We ran r²SCAN+U on EuIrAgH6 (space group F-43m) and found that its site-averaged Eu spin moment (incl. induced contributions) is 7 μ_B.
We ran r2SCAN on LaMg2MnH8 (space group P-3m1) and found that its average QTAIM charge of La is 1.87 e, its average QTAIM charge of Mg is 1.66 e, its average QTAIM charge of Mn is 0.15 e and its average QTAIM charge of H is -0.67 e.
When NaGaTe2 (space group #115) (+1% (001) biaxial strain) is calculated with vdW-DF-C09, the calculated direct gap Eg,dir is 0.356 eV.
When holes in KAl(BH4)4 (space group #70) is calculated with r²SCAN + spin-orbit coupling, the S (900 K, doping 1e+18 cm⁻³) is 824 uV/K, the S (900 K, doping 1e+19 cm⁻³) is 626 uV/K, the S (900 K, doping 1e+20 cm⁻³) is 428 uV/K and the S (900 K, doping 1e+21 cm⁻³) is 232 uV/K.